Computed values

monolayer MoSTe stacked on monolayer MoSe₂ by r2SCAN+rVV10 with HSE06 band edges -> conduction band offset ΔE_c (positive if lower in the bottom layer) 0.483 eV
C10H14CdN8O2 in P-1 by r2SCAN+rVV10 -> elastic stiffness constant C11 27.2 GPa, elastic stiffness constant C12 10.8 GPa, elastic stiffness constant C13 12.0 GPa, elastic stiffness constant C22 26.0 GPa, elastic stiffness constant C23 9.2 GPa, elastic stiffness constant C33 22.7 GPa
SrTl (110)/AlInN₂ (100) [wurtzite (11-20)] interface by r2SCAN+rVV10 -> closest atomic contact across the interface 2.31 Å, interface dipole -1.11 eV
filled skutterudite Fe₄CaSb₁₂ by PBE+U (remark: in its own antiferromagnetic order) -> net spin moment 0.00 μB/atom
Pu₃MnTl₄O₁₂ in No. 229 by DFT (r2SCAN) -> density of states effective mass for electrons 7.3 m_e, N_C (300 K) 5e+20 cm⁻³, energy distance to the next-lowest conduction band with the same spin orientation 0.00 eV, spin splitting between the conduction band edges 1.17 eV, effective mass of holes 1.4 m_e, valence-band density-of-states effective mass 1.3 m_e
SrNiAgGe in P4/nmm by DFT (r2SCAN) -> electronic density of states at the Fermi level N(E_F) 0.70 per eV per atom
GaInTe₃ in No. 9 by the Wannier-Mott model (on r2SCAN's masses and permittivity) (remark: by the Wannier-Mott model) -> calculated electron–hole binding energy counted in the optical gap E_opt 0.02 eV
K2PbSnAs2 in P3m1, (11-20) surface, 8.4 Å film by hybrid DFT (HSE06) -> calculated band gap E_g 1.04 eV
RbMnF₃ (100)/t-ZrO₂ (001) interface by r2SCAN+rVV10 -> work of separation per unit area 0.853 J/m², closest atomic contact across the interface 2.07 Å, interface dipole -1.24 eV
chalcopyrite ZnSnAs2 in I-42d, (213) surface by r2SCAN+rVV10 -> surface formation energy 0.92 J/m²
rhombohedral antimony tritelluride, As incorporated on the Te sublattice, Wyckoff position 6c at (0, 0, 0.21), growth conditions giving the defect its lowest formation energy by r2SCAN+rVV10 with HSE06 band edges -> energy of formation for net charge 0 with the electron chemical potential at the VBM 0.21 eV, energy of formation for net charge -1 with the electron chemical potential at the VBM 0.21 eV
W₃Ti₅ in No. 123 by PET-OMAD-S (machine-learned potential) -> c44 17.47 GPa, Poisson's ratio (Hill) 0.429, polycrystalline longitudinal sound velocity 4.061 km/s, speed of sound (shear waves, polycrystal) 1.431 km/s, Debye temperature from elastic constants 192.6 K
Al₂GaN₂P in No. 8, +2.4% biaxial strain parallel to (100) by DFT (r2SCAN) -> maximum distance from Ga to its first-shell neighbors 2.063 Å, lattice strain perpendicular to the (100) planes -1.149 %
Bi₂DyO₄I in No. 123, Fe incorporated on the Dy sublattice by hybrid DFT (HSE06) (remark: 4f levels left out) -> (0/-1) charge transition level above the VBM 1.07 eV, (0/-1) charge transition level below the CBM 1.10 eV
MoScO₄ in No. 60 by r2SCAN+U -> Sc-projected ⟨ω_ph⟩ 250 cm^-1, Mo-projected ⟨ω_ph⟩ 251 cm^-1, O-projected ⟨ω_ph⟩ 433 cm^-1
RbBiCdSe3 in P21/m by r2SCAN+rVV10 -> heat of formation -0.83 eV atom⁻¹
Ga₆NP₃As₂ in No. 1 by DFT (r2SCAN) -> calculated highest occupied to lowest unoccupied eigenvalue gap 0.000 eV
MoCdF₆ in No. 148, lattice fixed to that of MgMoF₆ by DFT (r2SCAN) -> net spin moment 0.25 μB/atom
Zn₃Cu₂Sc₂ in No. 12 by DFT (r2SCAN) -> spectral extent of optical hyperbolicity 0.00 eV, avg. Im ε_inter for λ from 800 to 2500 nm 50
AlMoB₂O₆ in No. 148 by r2SCAN+U -> density ρ 4.44 g/cm³, energy relative to competing phases -6 meV/atom
wurtzite cadmium(II) selenide, Li incorporated on the Cd sublattice by hybrid DFT (HSE06) (remark: further charges may be stable) -> (+1/-1) charge transition level above the VBM 0.15 eV, (+1/-1) charge transition level below the CBM 1.44 eV
Ta₄AlS₈ in No. 216 by DFT (r2SCAN) -> partial DOS of Al 3p states at E_F per eV and Al atom 0.094, partial DOS of Ta 5d states at E_F per eV and Ta atom 1.11, partial DOS of S 3p states at E_F per eV and S atom 0.087
C₅FeO₅ in No. 15, at a pressure of 1.5 GPa by rVV10 -> electron effective mass m* 4.41 m_e
perovskite KCoF3 in Pm-3m by r2SCAN+U -> energy above the ground-state hull 0.0 meV/atom, density ρ 3.83 g/cm³; vs experiment: density = 3.82 g/cm³ (perovskite)